First-principles data

## RhPtV10 (#51), 2 + 2 superlattice
r²SCAN results
mean distance from Pt to its 8 nearest neighbours: 2.614 Å